First-principles data

Within DFT-HSE06, a Hf vacancy adjacent to H at an interstitial site (V_{Hf}–Hᵢ) in ferroelectric orthorhombic hafnium oxide (remark: the host may rearrange around v_Hf–H_i(0)) is found to have a net spin magnetic moment m_s at defect charge 0 of 1 Bohr magnetons.